compound; symmetry; case; theory; remark; directionally averaged κL at 300 K from the r2SCAN+U phonon BTE with one element's mass altered [W/m-K]; phonon thermal conductivity κph in the best heat-conducting direction at 300 K with the mass of one atomic species altered (Boltzmann transport, r2SCAN with a Hubbard U correction) [W/m-K]; smallest principal value of the lattice thermal conductivity tensor at 300 K from the Boltzmann transport equation with r²SCAN+U and a modified mass for one element [W/m-K]; r²SCAN+U Boltzmann-transport phonon thermal conductivity anisotropy factor (maximum/minimum) at 300 K with one element's atomic mass altered; average κL without isotope scattering at 300 K (r2SCAN+U BTE, one element's mass changed) [W/m-K]; κL along a at 300 K (r2SCAN+U BTE, one element's mass changed) [W/m-K]
MgNiO₂; R-3m, rhombohedral; temperature: 300, grain: 20, mass of: Mg, mass: 58.7; Boltzmann equation in r²SCAN+U, with Mg's mass set to 58.7; without scattering by spins; 25.60; 26.50; 25.16; 1.05; 26.70; 25.16